Simulation summary

BaNb3VO6 [P4mm] by r²SCAN => conventional cell volume (11 atoms) 140.6 Å³
rock-salt PbSe [No. 225] by HSE => cell volume V (Z = 4) 235.0 Å³
Fe4Ir4Mn4AlGa3 [P-43m] by MACE-MPA-0 (machine-learned potential) => cell volume 216.7 Å³, number of formula units Z 1
YBO2Te [No. 36] by r²SCAN => volume of the unit cell (20 atoms) 425.2 Å³